Calculated properties

We ran r²SCAN+U on BaCu2O3 (space group P41212) and found that its unit cell volume (24 atoms) is 332.2 Å³. We ran DFT (LDA) on Ti4C3N (space group Pm-3m) and found that its unit cell volume (Z = 1) is 76.45 Å³. When ScPd2Ag (space group P4/mmm) is calculated with DFT (LDA), the unit cell volume (4 atoms) is 61.40 Å³. When yttrium pyrogermanate (space group C2/m) is calculated with PET-OMAD-S (machine-learned potential), the unit cell volume is 307.8 Å³ and the number of atoms in the cell is 22. When AuHg2GaS4 (space group I-42m) is calculated with DFT-PBEsol, the unit cell volume (Z = 2) is 367.7 Å³. We ran DFT-PBEsol on Ba2HfTiRh2As4 (space group C222) and found that its unit cell volume is 440.5 Å³, its number of formula units Z is 2 and its volume per atom is 22.03 Å³. When ZnSnSeO6 (space group P312) is calculated with DFT (LDA), the unit cell volume (Z = 1) is 95.38 Å³. We ran DFT-PBEsol on YAgTe2 (space group P-421m) and found that its unit cell volume is 224.0 Å³, its number of atoms in the cell is 8 and its volume per atom is 28.00 Å³.